β1-Cu3Al (Fm-3m) | PET-MAD-S 1.6 (machine-learned potential) | unit cell volume (16 atoms): 192.7 Å³
Br2CrF2K (C2/c, no. 15) | r2SCAN+U | cell volume (24 atoms): 588.7 Å³ | volume per atom: 24.53 Å³